crystal & symmetry & system & functional & result \\
\hline
triclinic MoSb2O6 & P-1 & (100) face, terminated by Sb over O and O, from the bulk band edges & DFT-r2SCAN & surface ionization potential (IP) 5.37 eV \\
hexagonal SmMgTl & P-62m & - & DFT-r2SCAN & real part of the dielectric function at 633 nm 1.5; absorptive part ε2 of the complex permittivity for 633 nm light 26 \\
tetragonal Sc2PdCu2 & I4/mmm & - & vdW-DF & electronic density of states near the Fermi level (within about 0.2 eV) 0.471 states/eV per atom \\
TiN3Cl3 & P-1 & neutral Cl vacancy (site 2 of 3), 28-atom cell, from the pure elements & rVV10 & E_form 2.34 eV \\
monoclinic Rb6ZnCoO5 & Cm & - & r²SCAN+U & O 2p electron count per atom (filled states) 5.3; band center ε_2p − E_VBM of occupied O states -1.84 eV \\
monoclinic SrLaMgTaO6 & Pc & - & DFT-r2SCAN & atomic volume 12.7 Å3/atom \\
monoclinic BaTa(PO4)2 & C2/m & - & DFT-r2SCAN & C46 -12.9 GPa \\
monoclinic Cd3(SeO3)2(SeO4) & P2_1 & - & DFT-r2SCAN & C11 62.2 GPa; C12 25.2 GPa; C13 39.5 GPa; C22 104 GPa; C23 53.2 GPa; C33 96.5 GPa \\
monoclinic SrCu2F8 & C2/m & - & r²SCAN+rVV10 & formation energy from the elements -2.29 eV per atom \\
cubic Yb2ZnSe4 & Fd-3m & - & DFT-HSE06 & theoretical smallest valence-to-conduction band separation at the same k-point 1.18 eV \\
orthorhombic PdAg2S & Cmcm & - & DFT-r2SCAN & magnetic moment 0.00 μB/atom \\
trigonal ZnCo2F6 & P-31m & - & r²SCAN+U and HSE06 & ion-clamped dielectric constant 2.41; ε_ion 4.35; refraction index 1.55; birefringence 0.048; electronic zero-frequency reflectivity R(0) 0.047; electronic part of the polarisability (αel) 7.82 Å³ per formula unit \\
SrCa3Ge4 & Cm & +1% uniaxial strain along [100] & PET-OMAD-S (machine-learned potential) & frequency of the lowest Γ-point optical mode (negative values denote imaginary frequencies) 81.45 1/cm \\
cubic Cd3ZnS4 & P-43m & zinc-on-cadmium antisite, defect formation energy minimized over growth conditions & r²SCAN with HSE06 band edges & ΔHf (EF = E_VBM + Eg/2) 0.06 eV \\
tetragonal MgCuAgI4 & I-4 & - & DFT-HSE06 & G_VRH 6.79 GPa; Young's modulus E in the Hill approximation 17.60 GPa; mixing energy relative to MgCu2I4 and MgAg2I4 in the I-42m structure 0.036 meV per atom; Poisson's ratio (Hill) 0.296; aggregate compressional wave velocity VP 2.260 km s⁻¹; shear sound speed (polycrystalline) 1.216 km s⁻¹ \\
NaBa2AgH6 & Fm-3m & - & DFT-r2SCAN & theoretical smallest valence-to-conduction band separation at the same k-point 1.41 eV \\